Simulation summary

Fe2TlCl8 (space group C2/m)
functional: r2SCAN+U+rVV10
conventional cell volume (Z = 2): 609.0 Å³

HgSiF6 (space group R-3)
functional: r2SCAN meta-GGA
conventional cell volume (hexagonal axes): 299.0 Å³
number of atoms in the cell: 24